First-principles data

r²SCAN gives CaNi3P2 (space group C2/m) a calcium 3d density of states at the Fermi energy per eV per calcium atom of 0.27, a nickel 3d density of states at the Fermi energy per eV per nickel atom of 0.63 and a phosphorus 3p density of states at the Fermi energy per eV per phosphorus atom of 0.35.

r²SCAN+rVV10 gives a (001)-oriented hafnium triselenide surface (space group P21/m) (terminated by 2 Se over Hf) a perpendicular relaxation of the outermost selenium atoms away from the slab's central plane of 0.01 Å.

r²SCAN + SOC predicts that LuCuZrS4 (space group Imma) has a valence-band spin-splitting energy of 0.00 meV, a k-linear spin-splitting coefficient of the valence band of 0.00 eV Å, a magnitude of the conduction-band spin splitting of 0.00 meV and a conduction-band spin-splitting coefficient α of 0.00 eV Å.

r²SCAN+rVV10 predicts that tetragonal BiOCl (space group P4/nmm) has an energy above the convex hull of 0.0 meV per atom, a cohesive energy per atom of 3.74 eV per atom, a density of 7.76 g/cc and a formation energy with SOC of -1.346 eV per atom. Measurements on BiOCl (P4/nmm) find a density of 7.72 g/cm³ (bismoclite) and a formation enthalpy of -366.9 kJ/mol (298.15 K).

r²SCAN predicts that barium vanadium sulfide (space group Cc) has a Ba-projected mean phonon frequency of 70 cm^-1, a V-projected mean phonon frequency of 264 cm^-1 and a S-projected mean phonon frequency of 224 cm^-1.

r²SCAN gives CaPtAl2Si (space group I4mm) an imaginary part of the dielectric constant due to interband transitions at 0.5 eV of 12, an imaginary part of the dielectric constant due to interband transitions at 0.75 eV of 9.8, an imaginary part of the dielectric constant due to interband transitions at 1 eV of 9.7, an imaginary part of the dielectric constant due to interband transitions at 1.25 eV of 16, an imaginary part of the dielectric constant due to interband transitions at 1.5 eV of 12 and an imaginary part of the dielectric constant due to interband transitions at 2 eV of 22.

r²SCAN gives calcite-type gallium borate an average Bader volume per Ga atom of 6.9 Å³, an average Bader volume per B atom of 1.4 Å³ and an average Bader volume per O atom of 11.5 Å³.

r²SCAN gives bismuth indate (space group Pnma) an αV/3 at 1000 K of 9.1 ppm/K and an αV/3 at 1300 K of 9.1 ppm/K.